DFT results

FeLi2P2S6 in P312, trigonal; DFT (PBEsol); cell volume V (11 atoms): 196.8 Å³